formula, space group, method, result
CaNi5Pt42, P-6m2, r2SCAN meta-GGA, unit cell volume 723.4 Å³; number of formula units Z 1; volume per atom 15.07 Å³
Si4Ge3C, P-43m, DFT (PBEsol), cell volume 144.6 Å³; number of atoms in the cell 8
molybdenum rhenium selenide (MoReSe4), Pmmn, r²SCAN+D3(BJ), unit cell volume 243.8 Å³; number of formula units Z 2
Ru-W compound RuW7, Im-3m, r2SCAN meta-GGA, unit cell volume 247.5 Å³; number of atoms in the cell 16
Eu-Pt-Al compound EuPtAl3, Fmm2, MACE-MPA-0 (machine-learned potential), cell volume V 403.0 Å³; number of formula units Z 4
CuGa4, P3121, r²SCAN+rVV10, cell volume V (Z = 3) 246.5 Å³
lanthanum iron titanium sulfide (La2FeTiS6), Fm-3m, r2SCAN meta-GGA, cell volume V 785.1 Å³; number of formula units Z 4
thallium mercury sulfide (Tl2HgS4), I-4, r²SCAN+rVV10, unit cell volume 366.2 Å³; number of atoms in the cell 14; volume per atom 26.16 Å³
MnFe3SbAs, P4mm, r2SCAN meta-GGA, cell volume V (6 atoms) 93.72 Å³
cadmium strontium iridium oxide (CdSr2IrO5), Immm, r2SCAN meta-GGA, volume of the unit cell (Z = 2) 261.8 Å³
magnesium oxide (MgO), -, AFQMC, cell volume (8 atoms) 74.59 Å³
Rb2BiTaO6, Fm-3m, r²SCANh, unit cell volume (Z = 4) 551.2 Å³
stannite-type HgCu2SiTe4, -, r²SCAN+D3(BJ), volume of the conventional unit cell (Z = 2) 440.0 Å³; volume per atom 27.50 Å³
niobium indium aluminum carbide (Nb4InAlC2), Amm2, r2SCAN meta-GGA, cell volume 242.9 Å³; number of atoms in the cell 16; volume per atom 15.18 Å³
Hf-Co-In compound Hf4Co2In5, P2/m, r2SCAN meta-GGA, volume of the conventional unit cell 218.2 Å³; number of atoms in the cell 11
samarium cobalt silicide (SmCoSi2), Cmcm, r2SCAN meta-GGA, cell volume 266.6 Å³; number of formula units Z 4